Computed values

Task: estimate the DFT-r2SCAN result for LaAuGa3 [I-4m2].
Answer: N(EF) including spin-orbit coupling 0.26 per eV per atom

Task: estimate the DFT-r2SCAN result for Mn2 Pt9 Zr1 [#123].
Answer: mean Zr Bader volume 11.2 Å3, mean Mn Bader volume 9.7 Å3 and mean Pt Bader volume 17.1 Å3

Task: estimate the DFT-r2SCAN result for Ca2 Ga4 Ge1 Pt3 [#115].
Answer: Ge 4s orbital occupancy per atom 1.4, EF-referenced center of mass of the occupied Ge 4s partial DOS -8.60 eV, Ge 4p orbital occupancy per atom 2.9 and EF-referenced center of mass of the occupied Ge 4p partial DOS -3.90 eV

Q: What does r²SCAN with HSE06 band edges give for a lithium-on-strontium substitution in Bi1 Br1 O2 Sr1 [#63] (remark: further charges may be stable)?
A: The E(-1/+1) - E_VBM is 0.21 eV and the E_CBM - E(-1/+1) is 4.05 eV.

Task: estimate the DFT-r2SCAN result for Bi1 In4 Sn2 [#166].
Answer: width of the energy range where the principal components of Re ε differ in sign 0.00 eV and mean imaginary dielectric constant ε₂ due to interband transitions at wavelengths of 800 to 2500 nm 86

Q: What does DFT-r2SCAN give for Ru1 Sc1 Zr4 [#12]?
A: The real part of the dielectric constant at a wavelength of 633 nm is 0.54 and the Im(ε) at 633 nm is 27.

Q: What does DFT (LDA) give for Cr1 Ni3 Pt4 [#139]?
A: The volume per atom is 13 Å^3/atom.

Task: estimate the DFT-r2SCAN result for Cs2 Ga1 Li3 O4 [#72].
Answer: volume per atom 15 Å^3/atom

Measurements on AuIn (phase not stated) find a band gap of 0 eV (a metal, no gap).
Q: What does DFT-PBEsol give for AuIn [Cmcm]?
A: The calculated E_gap is 0.0 eV.

Q: What does DFT-r2SCAN give for Ga2Al4O9 [P-3c1]?
A: The energy above the hull (EAH) is 14 meV/atom, the cohesive energy is 5.93 eV/atom and the density ρ is 4.88 g/cm³.

Q: What does r²SCAN+DMFT at 600 K give for Rh3V2O10 [P21/c]?
A: The percentage of magnetic-ion-derived states at the poorer edge of the DMFT gap Eg, reported as 0 if Eg is zero or set by a wide band is 0.00 %.

Q: What does r²SCAN+rVV10 give for hexagonal Ni3N(10-11) on top of cubic RuAl(110)?
A: The work of interfacial separation is 4.20 J m⁻², the shortest nearest-neighbor distance across the interface is 2.21 Å and the Φ(film) − Φ(substrate) is -0.31 eV.

Q: What does r²SCAN+rVV10 give for the (110) surface plane of kesterite-type copper magnesium tin sulfide?
A: The specific surface energy is 1.0 J m⁻².

Q: What does GW (G0W0@r²SCAN) give for ordered MgHf0.5Ti0.5N2 [#10]?
A: The calculated E_gap is 1.7 eV.

Task: estimate the DFT-r2SCAN result for Co5 Ni6 Pd1 [#65].
Answer: Pd atomic magnetic moment μ(Pd) 0.26 μ_B

Task: estimate the DFT-r2SCAN result for Cu4NbNiTiZr amorphous alloy (remark: a learned potential made the glass; this method failed its lab check).
Answer: total thermal conductivity λ at T = 100 K 2.01 W/(m·K), total thermal conductivity λ at T = 150 K 2.84 W/(m·K), total thermal conductivity λ at T = 200 K 3.61 W/(m·K), total thermal conductivity λ at T = 250 K 4.37 W/(m·K), total thermal conductivity λ at T = 400 K 6.63 W/(m·K) and total thermal conductivity λ at T = 500 K 8.16 W/(m·K)